Computed values

At the r2SCAN+rVV10 level, PrSmBr5 [P2_1/m, no. 11] shows a cell volume per atom of 30.4 Å3/atom. At the HSE level, Zn2RhO4 [P4_122, no. 91] shows a computed bandgap of 1.29 eV. At the r2SCAN+rVV10 level, K2TlCeS4 [P2/m, no. 10] shows a d_NN(Tl–S) of 2.78 Å, a d_NN(Ce–S) of 2.80 Å and a d_NN(K–S) of 3.15 Å. At the r²SCAN level, Sr3Ni2As4 [C2/m] shows an average imaginary part of the interband relative permittivity (800–2500 nm) of 13. According to HSE, BiAlO3 [P4mm, no. 99] has a computed minimum vertical gap between the valence and conduction bands of 3.55 eV, a computed band gap with SOC of 2.61 eV and a computed min. direct gap (incl. SOC) of 3.14 eV. At the GGA-PBEsol level, ordered NiGe0.75Si0.25 [P2_1/m, no. 11] shows a ħω_p of 5.0 eV, a v_F,rms of 0.67 ×10⁶ m/s, a logarithmic moment ω_ln of the Eliashberg function of 19 meV, an Allen–Dynes root-mean-square phonon frequency ω_2 of 23 meV, an EPC constant λ × second moment of the phonon energy ⟨ω²⟩ of 110 meV² and a phonon energy at which the cumulative electron-phonon coupling λ(ω) reaches half its total of 19 meV. According to PET-MAD-S 1.6 (machine-learned potential), In3S4 [Cmmm, no. 65] (in the Sc3S4 lattice) has a bulk modulus K of 95 GPa. At the r2SCAN+rVV10 level, TlS2Cl4 [P1, no. 1] shows a formation energy relative to the convex hull of 52 meV atom⁻¹, an atomisation energy per atom of 2.53 eV per atom, a crystallographic density D_x of 3.34 g/cc and a DFT+SOC formation energy of -0.544 eV per atom.